Calculated properties

HSE06+SOC gives hole transport in strontium nitride chloride (R-3m) (remark: The holes are so heavy that they may hop rather than move in bands, which the calculation assumes) a Seebeck coefficient at room temperature and a carrier concentration of 1e+18 cm⁻³ of 856 uV/K, a Seebeck coefficient at room temperature and a carrier concentration of 1e+19 cm⁻³ of 658 uV/K, a Seebeck coefficient at room temperature and a carrier concentration of 1e+20 cm⁻³ of 460 uV/K and a Seebeck coefficient at room temperature and a carrier concentration of 1e+21 cm⁻³ of 270 uV/K. r²SCAN+SOC gives electrons in As2Se2S (R-3m) (remark: The undoped crystal's own electrons and holes change the coefficient by 10 μV/K or more up to 10¹⁸ per cm³ at 600 K and up to 10¹⁹ at 900 K, and the second set's often at heavier doping and lower temperature too. Those values hang on the gap, and on giving electrons and holes the same relaxation time. r2SCAN usually makes a gap too narrow. HSE06 gives these bands a gap of 0.80 eV) a Seebeck coefficient at room temperature and a carrier concentration of 1e+18 cm⁻³ of -315 uV/K, a Seebeck coefficient at room temperature and a carrier concentration of 1e+19 cm⁻³ of -168 uV/K, a Seebeck coefficient at room temperature and a carrier concentration of 1e+20 cm⁻³ of -96 uV/K and a Seebeck coefficient at room temperature and a carrier concentration of 1e+21 cm⁻³ of -35 uV/K. r²SCAN+SOC gives conduction electrons in Be2Si2AsP3 (C2) a Seebeck coefficient at room temperature and a carrier concentration of 1e+18 cm⁻³ of -390 uV/K, a Seebeck coefficient at room temperature and a carrier concentration of 1e+19 cm⁻³ of -208 uV/K, a Seebeck coefficient at room temperature and a carrier concentration of 1e+20 cm⁻³ of -96 uV/K and a Seebeck coefficient at room temperature and a carrier concentration of 1e+21 cm⁻³ of -37 uV/K. r²SCAN+SOC gives conduction electrons in caesium hexachlorogermanate (Fm-3m) a Seebeck coefficient at room temperature and a carrier concentration of 1e+18 cm⁻³ of -432 uV/K, a Seebeck coefficient at room temperature and a carrier concentration of 1e+19 cm⁻³ of -239 uV/K, a Seebeck coefficient at room temperature and a carrier concentration of 1e+20 cm⁻³ of -85 uV/K and a Seebeck coefficient at room temperature and a carrier concentration of 1e+21 cm⁻³ of -20 uV/K.